formula & space group & theory & result \\
\hline
CoTi(PO4)2 & P-1 & r2SCAN+U & specific isochoric heat capacity c_v at T = 298 K 0.653 kJ/(kg K) \\
Ca2Au7In & P-4m2 & r²SCAN & Ca 3d PDOS at E_F (states/eV/Ca atom) 0.26; Au 5d PDOS at E_F (states/eV/Au atom) 0.066; In 5s PDOS at E_F (states/eV/In atom) 0.11; In 5p PDOS at E_F (states/eV/In atom) 0.49 \\
barium copper zinc germanide (BaCuZnGe2) & I-4m2, #119 & r²SCAN & maximum ρλ over the transport axes 20.9 ×10⁻¹⁶ Ω m² \\
Ru-Rh-Ga compound RuRh2Ga3 & P-3m1, #164 & r²SCAN & mean interband ε″ (800–2500 nm) 17 \\